Calculated properties

r²SCAN+rVV10 run on CsBSe2 in P-6, #174 finished: cell volume V (Z = 3) = 472.8 Å³
PET-OMAD-S (machine-learned potential) run on TiVInC in P-3m1, #164 finished: cell volume V (Z = 2) = 110.5 Å³, volume per atom = 13.82 Å³
PBE+U run on Ir3CrO6 in Cmmm, #65 finished: cell volume V = 233.6 Å³, number of atoms in the cell = 20
optB88-vdW run on HgMg4S5 in I-4 finished: cell volume V = 473.1 Å³, number of formula units Z = 2, volume per atom = 23.66 Å³
r2SCAN run on CsTi2Cl7 in P2/c, #13 finished: cell volume V (Z = 2) = 536.6 Å³, volume per atom = 26.83 Å³
r2SCAN run on Hf2In in I4/mmm, #139 finished: cell volume V = 131.8 Å³, number of formula units Z = 2
PBEsol run on TiWCP in R3m, #160 finished: cell volume V (hexagonal axes) = 149.6 Å³, number of atoms in the cell = 12
r²SCAN+rVV10 run on In4SnSe2S6 in Cm finished: cell volume V = 1258 Å³, number of formula units Z = 4, volume per atom = 24.19 Å³
r²SCAN+U run on Zn2VPO6 in R3 finished: cell volume V (hexagonal axes, Z = 3) = 273.6 Å³
PBE run on RbAgIn2Br8 in P-1 finished: cell volume V = 405.2 Å³, number of atoms in the cell = 12, volume per atom = 33.76 Å³
MACE-MPA-0+D3(BJ) (machine-learned potential) run on In3P2As in Cc, #9 finished: cell volume V = 641.9 Å³, number of atoms in the cell = 24, volume per atom = 26.75 Å³
rigid-ion Morse (force field) run on magnesium orthogermanate in Imma, #74 finished: cell volume V (Z = 4) = 294.3 Å³